InAl2As3 in Imm2, on the lattice of GaAl2As3 by DFT-PBEsol → calculated band gap E_g 1.17 eV
BaTe2O7 in I4/mmm, (001) slab by r²SCAN+rVV10 → workfunction 9.24 eV
Mn4CdZn2Al in I4/mmm by DFT (r2SCAN) (remark: the magnetic order is undecided) → magnetization M 0.00 μ_B/atom
Li2EuBO4 in I-42m by DFT (r2SCAN) → largest site-resolved magnetic moment 6.01 μB, μ_0M_s 0.95 T, energy of the lowest non-ferromagnetic order relative to the ferromagnetic state 6 meV per magnetic atom